Simulation summary

DFT (r2SCAN) predicts that a Heusler Co2TiGe(111) slab has a surface formation energy of 2.54 J/m2. DFT (r2SCAN) predicts that a (10-14) slab of calcium vanadium oxide CaVO2 (space group R-3m, rhombohedral) has a surface formation energy of 1.03 J/m2. DFT (r2SCAN) gives the (010) surface of Rb2Zn3O4 (space group C2/c) a surface formation energy of 0.47 J/m2. DFT (r2SCAN) predicts that a (011) slab of strontium copper indium nitride Sr8Cu3In4N5 (space group Immm, orthorhombic) (top layer Sr, then In) has a surface formation energy of 0.71 J/m2.